Calculated properties

Compound; Space group; Case; Method; Vibrational contribution to the free energy at room temperature by SCPH with an interatomic potential corrected to the r2SCAN level [meV/atom]; SCPH vibrational entropy S_vib at room temperature (r2SCAN-corrected potential) [J/(mol K)]; Dynamical stabilization temperature (SCPH, r2SCAN-corrected potential) [K]
GaAlTeO6; P4_2nm; temperature: 300; self-consistent phonons (a learned potential corrected by r2SCAN, on DFT's structure as the potential relaxed it when warm); 65.3; 125.1; 0.0
antiperovskite Ca3PbO; Pm-3m; temperature: 300; self-consistent phonons (a learned potential corrected by r2SCAN, on DFT's structure as the potential relaxed it when warm); -17.6; 162.5; 0.0